1. SbSiSe3 (space group #148), CB electrons: HSE06 with spin–orbit coupling highest power factor over relaxation time (300 K) 15 ×10¹⁰ W/(m K² s), highest power factor over relaxation time (600 K) 34 ×10¹⁰ W/(m K² s), highest power factor over relaxation time (900 K) 44 ×10¹⁰ W/(m K² s)
2. AgCuInGaTe4 (space group #82), p-type carriers: r2SCAN with spin–orbit coupling (remark: The undoped crystal's own electrons and holes change the coefficient by 10 μV/K or more up to 10¹⁸ per cm³ at 600 K and up to 10¹⁹ at 900 K, and the second set's often at heavier doping and lower temperature too. Those values, of which some even have their sign reversed, hang on the gap, and on giving electrons and holes the same relaxation time. r2SCAN usually makes a gap too narrow. HSE06 gives these bands a gap of 0.90 eV) highest power factor over relaxation time (300 K) 5.0 ×10¹⁰ W/(m K² s), highest power factor over relaxation time (600 K) 16 ×10¹⁰ W/(m K² s), highest power factor over relaxation time (900 K) 32 ×10¹⁰ W/(m K² s)
3. Cs2Li2TiO4 (space group P-1), electrons: HSE06 with spin–orbit coupling highest power factor over relaxation time (300 K) 3.1 ×10¹⁰ W/(m K² s), highest power factor over relaxation time (600 K) 8.4 ×10¹⁰ W/(m K² s), highest power factor over relaxation time (900 K) 14 ×10¹⁰ W/(m K² s)
4. CuAu2InO6 (space group #15), CB electrons: r2SCAN with spin–orbit coupling (remark: The undoped crystal's own electrons and holes change the coefficient by 10 μV/K or more up to 10¹⁸ per cm³ at 600 K and up to 10²⁰ at 900 K, and the second set's often at heavier doping and lower temperature too. Those values hang on the gap, and on giving electrons and holes the same relaxation time. r2SCAN usually makes a gap too narrow. HSE06 gives these bands a gap of 1.81 eV) highest power factor over relaxation time (300 K) 16 ×10¹⁰ W/(m K² s), highest power factor over relaxation time (600 K) 21 ×10¹⁰ W/(m K² s), highest power factor over relaxation time (900 K) 22 ×10¹⁰ W/(m K² s)
5. Ag6MgF8 (space group R-3), holes: r2SCAN with spin–orbit coupling (remark: The undoped crystal's own electrons and holes change the coefficient by 10 μV/K or more up to 10¹⁸ per cm³ at 600 K and up to 10²⁰ at 900 K, and the second set's often at heavier doping and lower temperature too. Those values, of which some even have their sign reversed, hang on the gap, and on giving electrons and holes the same relaxation time. r2SCAN usually makes a gap too narrow. HSE06 gives these bands a gap of 2.28 eV; The holes are so heavy that they may hop rather than move in bands, which the calculation assumes) highest power factor over relaxation time (300 K) 4.1 ×10¹⁰ W/(m K² s), highest power factor over relaxation time (600 K) 4.0 ×10¹⁰ W/(m K² s), highest power factor over relaxation time (900 K) 3.8 ×10¹⁰ W/(m K² s)
6. Ca5SnTe6 (space group #12), p-type carriers: r2SCAN with spin–orbit coupling highest power factor over relaxation time (300 K) 12 ×10¹⁰ W/(m K² s), highest power factor over relaxation time (600 K) 23 ×10¹⁰ W/(m K² s), highest power factor over relaxation time (900 K) 28 ×10¹⁰ W/(m K² s)
7. SrMgP2O7 (strontium magnesium pyrophosphate) (space group #14), p-type carriers: HSE06 with spin–orbit coupling (remark: The holes are so heavy that they may hop rather than move in bands, which the calculation assumes) highest power factor over relaxation time (300 K) 8.5 ×10¹⁰ W/(m K² s)
8. Sr3SiO (space group #74), CB electrons: HSE06 with spin–orbit coupling highest power factor over relaxation time (300 K) 4.4 ×10¹⁰ W/(m K² s), highest power factor over relaxation time (600 K) 12 ×10¹⁰ W/(m K² s), highest power factor over relaxation time (900 K) 20 ×10¹⁰ W/(m K² s)
9. Sr4Nb2O9 (space group P63/m), holes: HSE06 with spin–orbit coupling highest power factor over relaxation time (300 K) 13 ×10¹⁰ W/(m K² s), highest power factor over relaxation time (600 K) 13 ×10¹⁰ W/(m K² s), highest power factor over relaxation time (900 K) 13 ×10¹⁰ W/(m K² s)
10. C4H14CaN2O7 (space group #2), CB electrons: HSE06 with spin–orbit coupling highest power factor over relaxation time (300 K) 6.4 ×10¹⁰ W/(m K² s), highest power factor over relaxation time (600 K) 9.3 ×10¹⁰ W/(m K² s), highest power factor over relaxation time (900 K) 11 ×10¹⁰ W/(m K² s)
11. BaMgF4 (barium magnesium fluoride) (space group #63), CB electrons: r2SCAN with spin–orbit coupling highest power factor over relaxation time (300 K) 3.0 ×10¹⁰ W/(m K² s), highest power factor over relaxation time (600 K) 8.2 ×10¹⁰ W/(m K² s), highest power factor over relaxation time (900 K) 15 ×10¹⁰ W/(m K² s)
12. SrHfO3 (strontium hafnate) (space group #127), CB electrons: r2SCAN with spin–orbit coupling highest power factor over relaxation time (with a coefficient of at least 100 microvolt per K, 300 K) 4.6 ×10¹⁰ W/(m K² s), highest power factor over relaxation time (with a coefficient of at least 100 microvolt per K, 600 K) 20 ×10¹⁰ W/(m K² s)
13. CaLaAgF6 (space group #143), CB electrons: HSE06 with spin–orbit coupling highest power factor over relaxation time (300 K) 3.4 ×10¹⁰ W/(m K² s), highest power factor over relaxation time (600 K) 9.0 ×10¹⁰ W/(m K² s), highest power factor over relaxation time (900 K) 15 ×10¹⁰ W/(m K² s)
14. TlDySe2 (space group #166), CB electrons: hybrid DFT (HSE06) highest power factor over relaxation time (300 K) 30 ×10¹⁰ W/(m K² s), highest power factor over relaxation time (600 K) 75 ×10¹⁰ W/(m K² s), highest power factor over relaxation time (900 K) 120 ×10¹⁰ W/(m K² s)
15. chalcopyrite AgGaS2 (space group I-42d), electrons: HSE06 with spin–orbit coupling highest power factor over relaxation time (300 K) 1.8 ×10¹⁰ W/(m K² s), highest power factor over relaxation time (600 K) 4.8 ×10¹⁰ W/(m K² s), highest power factor over relaxation time (900 K) 8.6 ×10¹⁰ W/(m K² s)
16. LiCuO (space group I4/mmm), electrons: r2SCAN with spin–orbit coupling highest power factor over relaxation time (300 K) 6.3 ×10¹⁰ W/(m K² s), highest power factor over relaxation time (600 K) 18 ×10¹⁰ W/(m K² s), highest power factor over relaxation time (900 K) 34 ×10¹⁰ W/(m K² s)
17. CaCuAsO4 (space group #74), CB electrons: HSE06 with spin–orbit coupling highest power factor over relaxation time (300 K) 3.7 ×10¹⁰ W/(m K² s), highest power factor over relaxation time (600 K) 10 ×10¹⁰ W/(m K² s), highest power factor over relaxation time (900 K) 18 ×10¹⁰ W/(m K² s)
18. SrZrO3 (strontium zirconate) (space group #63), CB electrons: HSE06 with spin–orbit coupling highest power factor over relaxation time (300 K) 9.1 ×10¹⁰ W/(m K² s), highest power factor over relaxation time (600 K) 32 ×10¹⁰ W/(m K² s), highest power factor over relaxation time (900 K) 60 ×10¹⁰ W/(m K² s)
19. SrLa2WO7 (space group #14), CB electrons: r2SCAN with spin–orbit coupling (remark: The electrons are so heavy that they may hop rather than move in bands, which the calculation assumes) highest power factor over relaxation time (900 K) 7.9 ×10¹⁰ W/(m K² s)
20. swedenborgite NaBe4SbO7, CB electrons: r2SCAN with spin–orbit coupling highest power factor over relaxation time (with a coefficient of at least 100 microvolt per K, 300 K) 6.5 ×10¹⁰ W/(m K² s)
21. HoBi2O4Cl (space group #123), p-type carriers: r2SCAN with spin–orbit coupling highest power factor over relaxation time (300 K) 13 ×10¹⁰ W/(m K² s), highest power factor over relaxation time (600 K) 37 ×10¹⁰ W/(m K² s), highest power factor over relaxation time (900 K) 54 ×10¹⁰ W/(m K² s)
22. Cu2SiSe2S (space group #36), CB electrons: r2SCAN with spin–orbit coupling (remark: The undoped crystal's own electrons and holes change the coefficient by 10 μV/K or more up to 10¹⁸ per cm³ at 900 K, and the second set's often at heavier doping and lower temperature too. Those values hang on the gap, and on giving electrons and holes the same relaxation time. r2SCAN usually makes a gap too narrow. HSE06 gives these bands a gap of 1.87 eV) highest power factor over relaxation time (300 K) 13 ×10¹⁰ W/(m K² s), highest power factor over relaxation time (600 K) 31 ×10¹⁰ W/(m K² s), highest power factor over relaxation time (900 K) 42 ×10¹⁰ W/(m K² s)
23. Ag2HgSnSe2S2 (space group #42), CB electrons: HSE06 with spin–orbit coupling highest power factor over relaxation time (300 K) 1.1 ×10¹⁰ W/(m K² s), highest power factor over relaxation time (600 K) 3.2 ×10¹⁰ W/(m K² s), highest power factor over relaxation time (900 K) 6.0 ×10¹⁰ W/(m K² s)
24. Ba2MgBiSb (space group #36), p-type carriers: HSE06 with spin–orbit coupling highest power factor over relaxation time (with a coefficient of at least 100 microvolt per K, 300 K) 4.2 ×10¹⁰ W/(m K² s)
25. NaCu3Te2 (space group #166), p-type carriers: HSE06 with spin–orbit coupling highest power factor over relaxation time (with a coefficient of at least 100 microvolt per K, 600 K) 8.7 ×10¹⁰ W/(m K² s)
26. SrAl2Sb2 (space group R-3m), holes: r2SCAN with spin–orbit coupling (remark: The undoped crystal's own electrons and holes change the coefficient by 10 μV/K or more up to 10¹⁸ per cm³ at 300 K, up to 10¹⁹ at 600 K and up to 10¹⁹ at 900 K, and the second set's often at heavier doping and lower temperature too. Those values, of which some even have their sign reversed, hang on the gap, and on giving electrons and holes the same relaxation time. r2SCAN usually makes a gap too narrow. HSE06 gives these bands a gap of 0.29 eV) highest power factor over relaxation time (300 K) 1.9 ×10¹⁰ W/(m K² s), highest power factor over relaxation time (600 K) 5.1 ×10¹⁰ W/(m K² s), highest power factor over relaxation time (900 K) 9.9 ×10¹⁰ W/(m K² s)
27. Ag3Ga3SiSe8 (space group #81), p-type carriers: r2SCAN with spin–orbit coupling highest power factor over relaxation time (300 K) 15 ×10¹⁰ W/(m K² s), highest power factor over relaxation time (600 K) 23 ×10¹⁰ W/(m K² s), highest power factor over relaxation time (900 K) 25 ×10¹⁰ W/(m K² s)
28. In3AsP2 (space group #9), p-type carriers: HSE06 with spin–orbit coupling highest power factor over relaxation time (300 K) 10 ×10¹⁰ W/(m K² s), highest power factor over relaxation time (600 K) 34 ×10¹⁰ W/(m K² s), highest power factor over relaxation time (900 K) 60 ×10¹⁰ W/(m K² s)
29. Cs2MgH4 (space group #139), CB electrons: HSE06 with spin–orbit coupling highest power factor over relaxation time (300 K) 14 ×10¹⁰ W/(m K² s), highest power factor over relaxation time (600 K) 47 ×10¹⁰ W/(m K² s), highest power factor over relaxation time (900 K) 79 ×10¹⁰ W/(m K² s)
30. hexagonal β-copper(I) thiocyanate, CB electrons: HSE06 with spin–orbit coupling highest power factor over relaxation time (300 K) 27 ×10¹⁰ W/(m K² s), highest power factor over relaxation time (600 K) 57 ×10¹⁰ W/(m K² s), highest power factor over relaxation time (900 K) 83 ×10¹⁰ W/(m K² s)
31. Y6Ge3S14 (space group #143), p-type carriers: HSE06 with spin–orbit coupling (remark: The holes are so heavy that they may hop rather than move in bands, which the calculation assumes) highest power factor over relaxation time (300 K) 8.2 ×10¹⁰ W/(m K² s), highest power factor over relaxation time (600 K) 7.0 ×10¹⁰ W/(m K² s), highest power factor over relaxation time (900 K) 5.4 ×10¹⁰ W/(m K² s)
32. ScIrSi (space group Pnma), electrons: HSE06 with spin–orbit coupling highest power factor over relaxation time (300 K) 5.0 ×10¹⁰ W/(m K² s), highest power factor over relaxation time (600 K) 12 ×10¹⁰ W/(m K² s), highest power factor over relaxation time (900 K) 16 ×10¹⁰ W/(m K² s)